formula	symmetry	system	method	calculated smallest valence-to-conduction band gap at the same k-point [eV]
CsSnH	Ama2	[010]–[100] shear strain: +2.25%	DD-r2SCANH	1.476